When SrSbH (space group P21/m) is calculated with r²SCAN, the cell volume V is 158.7 Å³ and the number of atoms in the cell is 6.

We ran r²SCAN on PbCdS2 (space group P4/mmm, no. 123) and found that its cell volume V is 94.16 Å³, its number of atoms in the cell is 4 and its volume per atom is 23.54 Å³.

We ran SevenNet-0 (machine-learned potential) on BeAu2GeO4 (space group I-4) and found that its cell volume V is 200.8 Å³ and its number of formula units Z is 2.

We ran r2SCAN+rVV10 on NaBe4AlP4 (space group I-4m2, no. 119) and found that its cell volume V is 315.6 Å³ and its number of formula units Z is 2.

When CoPt (space group Pm-3m, no. 221) is calculated with PW91, the cell volume V is 27.50 Å³, the number of formula units Z is 1 and the volume per atom is 13.75 Å³.

We ran r2SCAN+rVV10 on Tl2GeTe2 (space group R-3m) and found that its cell volume V (hexagonal axes) is 466.4 Å³, its number of atoms in the cell is 15 and its volume per atom is 31.09 Å³.

We ran r2SCAN+rVV10 on GaCr4Te8 (space group F-43m) and found that its cell volume V is 1413 Å³ and its number of atoms in the cell is 52.

We ran r²SCAN on Hf3Ni6P5 (space group Pmmn, no. 59) and found that its cell volume V is 362.6 Å³, its number of formula units Z is 2 and its volume per atom is 12.95 Å³.

We ran GGA-PBEsol on Mg2CdZnO4 (space group C2/m, no. 12) and found that its cell volume V is 503.9 Å³ and its number of formula units Z is 6.

We ran r2SCAN+rVV10 on KCaRhCl6 (space group P-31c) and found that its cell volume V is 496.1 Å³ and its number of formula units Z is 2.

We ran GGA-PBEsol on GaAlAs2 (space group P3m1, no. 156) and found that its cell volume V is 272.9 Å³ and its number of formula units Z is 3.

When Sr2CrO3 (space group Immm) is calculated with GGA-PBEsol (remark: doubtful), the cell volume V (12 atoms) is 173.3 Å³.

We ran r2SCAN+rVV10 on Ba3GaO (space group Pm-3m, no. 221) and found that its cell volume V is 157.4 Å³, its number of atoms in the cell is 5 and its volume per atom is 31.49 Å³.

We ran r²SCAN on Cs4SrHgF8 (space group P4/mbm, no. 127) and found that its cell volume V is 647.9 Å³ and its number of atoms in the cell is 28.

We ran r²SCAN on Fe2SBr2 (space group Fmm2) and found that its cell volume V (Z = 12) is 1303 Å³.

When MgZnSe2 (space group P3m1, no. 156) is calculated with PET-OMat-S+D3(BJ) (machine-learned potential), the cell volume V is 97.14 Å³, the number of atoms in the cell is 4 and the volume per atom is 24.29 Å³.

We ran r²SCAN on Cu6ZnO8 (space group Fm-3m, no. 225) and found that its cell volume V (60 atoms) is 732.0 Å³.

When molybdenum diarsenide (space group C2/m, no. 12) is calculated with PET-MAD-S 1.6 (machine-learned potential), the cell volume V is 206.2 Å³ and the number of atoms in the cell is 12.

We ran r²SCAN on Mg2SiTe4 (space group I-42m, no. 121) and found that its cell volume V is 485.3 Å³, its number of formula units Z is 2 and its volume per atom is 34.67 Å³.

When Y2Pt (space group Pnma, no. 62) is calculated with r²SCAN, the cell volume V is 302.1 Å³ and the number of formula units Z is 4.

We ran r²SCAN on SrGeO2 (space group P1, no. 1) and found that its cell volume V is 1324 Å³ and its number of formula units Z is 20.

When chromium metaphosphate (space group Cc, no. 9) is calculated with HSE06, the cell volume V is 641.2 Å³ and the number of formula units Z is 4.

When Mn2FePtNi4Pd4 (space group P1) is calculated with PET-OMat-S (machine-learned potential), the cell volume V is 160.9 Å³ and the number of formula units Z is 1.

When Mn4CoIrGa2 (space group Pmn21) is calculated with r²SCAN, the cell volume V is 217.4 Å³, the number of atoms in the cell is 16 and the volume per atom is 13.59 Å³.

We ran PET-MAD-S 1.6 (machine-learned potential) on SrHF (space group P4/nmm) and found that its cell volume V (Z = 2) is 97.97 Å³.

When magnesium iodide (space group P63mc, no. 186) is calculated with r2SCAN+D4, the cell volume V is 208.8 Å³, the number of atoms in the cell is 6 and the volume per atom is 34.80 Å³.

When BaPbAu2As2 (space group P-3m1, no. 164) is calculated with r²SCAN, the cell volume V is 153.0 Å³ and the number of atoms in the cell is 6.

When Pb2Sb2S3Po2 (space group P-3m1, no. 164) is calculated with rVV10, the cell volume V (Z = 1) is 271.5 Å³ and the volume per atom is 30.17 Å³.

We ran r²SCAN on Cs2PbPuO6 (space group C2/m) and found that its cell volume V (80 atoms) is 1413 Å³ and its volume per atom is 17.66 Å³.

We ran GGA-PBEsol on AuGa (space group P21/m) and found that its cell volume V is 68.54 Å³ and its number of formula units Z is 2.

We ran PET-MAD-S 1.6+D3(BJ) (machine-learned potential) on AlSeF (space group P-1, no. 2) and found that its cell volume V is 113.7 Å³ and its number of formula units Z is 2.

When HfIr2Si2 (space group I4/mmm, no. 139) is calculated with r2SCAN+rVV10, the cell volume V is 152.1 Å³ and the number of atoms in the cell is 10.